Calculated properties

1. Au9FeZn2 (P4/mmm): PET-OMat-S (machine-learned potential) cell volume V 205.0 Å³, number of formula units Z 1, volume per atom 17.08 Å³
2. RuCo2NiSi8 (C2/m): MS2 cell volume V (Z = 2) 316.1 Å³
3. Cu3Ga (Fm-3m): r²SCAN cell volume V (Z = 4) 194.5 Å³
4. AuF6Gd (R-3): r²SCAN (remark: doubtful: it relaxed to a cell whose proportions differ from the given one's by over 8%) cell volume V (hexagonal axes) 385.2 Å³, number of formula units Z 3
5. Ag2Mg (Fd-3m): PET-MAD-S 1.6 (machine-learned potential) cell volume V 465.7 Å³, number of atoms in the cell 24
6. BrF3HSiY (Pm): r²SCAN cell volume V (14 atoms) 246.1 Å³
7. AuLa4Ni3 (Pmm2): r²SCAN cell volume V 192.2 Å³, number of atoms in the cell 8, volume per atom 24.03 Å³
8. ordered Sn0.5Ge0.5Te (Fd-3m): r²SCAN cell volume V 1883 Å³, number of atoms in the cell 64
9. BaCu2O2 (I41/amd): HSE cell volume V (20 atoms) 333.5 Å³, volume per atom 16.68 Å³
10. CsMg4PAs2 (P4/mmm): HSE cell volume V (Z = 1) 210.6 Å³
11. GdPdSi3 (P2/m): PBE+U cell volume V (10 atoms) 182.7 Å³
12. HoO4Ta (C2/c): HSE cell volume V (24 atoms) 289.9 Å³
13. Cl3Re (R-3m): HSE (remark: it relaxed far from the starting structure) cell volume V (hexagonal axes) 2256 Å³, number of formula units Z 18
14. Cd12S9SeTe2 (P31m): Stillinger-Weber (force field) cell volume V 634.6 Å³, number of formula units Z 1
15. GeLuTe3 (P-31m): HSE06+D3(BJ) cell volume V (10 atoms) 305.3 Å³, volume per atom 30.53 Å³
16. Ga4S3Te3 (Immm): GGA-PBE cell volume V 457.9 Å³, number of formula units Z 2
17. O5Ta2 (Pmmn): GGA-PBEsol cell volume V 193.9 Å³, number of formula units Z 2
18. O10Ti5V (Amm2): CHGNet 0.3.0 (machine-learned potential) cell volume V 380.2 Å³, number of formula units Z 2
19. CrTa2V2W (P4mm): MS1 cell volume V (6 atoms) 88.74 Å³
20. FeAg8 (I4/mmm): EAM (force field) cell volume V (Z = 2) 298.8 Å³, volume per atom 16.60 Å³
21. AgMn3 (Cmcm): r²SCAN cell volume V (Z = 4) 253.0 Å³
22. NdGaTe2 (R-3m): r²SCAN cell volume V (hexagonal axes, 12 atoms) 397.2 Å³, volume per atom 33.10 Å³
23. Ba3NZn (C2/m): r2SCAN+rVV10 cell volume V 687.4 Å³, number of atoms in the cell 20, volume per atom 34.37 Å³
24. InSb2Se (P-1): r2SCAN+rVV10 cell volume V (Z = 2) 262.6 Å³, volume per atom 32.83 Å³
25. Cu4Si (I4/m): DFT-LDA cell volume V 110.9 Å³, number of formula units Z 2
26. Cu3Au-type MnPt3: r²SCAN cell volume V (4 atoms) 59.73 Å³
27. rocksalt BaS: rev-vdW-DF2 cell volume V (8 atoms) 259.2 Å³
28. SrTlZn (P63/mmc): r²SCAN cell volume V (6 atoms) 165.4 Å³
29. O2PdZn (R-3m): r²SCAN cell volume V (hexagonal axes, Z = 3) 138.6 Å³
30. MgRh6Si4 (P-6m2): HSE cell volume V 152.2 Å³, number of atoms in the cell 11
31. HfO8SnZr2 (P-42m): SevenNet-0 (machine-learned potential) cell volume V 139.0 Å³, number of atoms in the cell 12
32. AgCrK4P3 (P21/m): r2SCAN+rVV10 cell volume V (18 atoms) 485.8 Å³